First-principles data

Q: What does perturbation theory (r2SCAN) give for AgInSiTe4 (I-4) (temperature: 900, bands: hse06, carriers: electrons, doping: 19)?
A: The ion-clamped dielectric constant passed to AMSET is 9.3.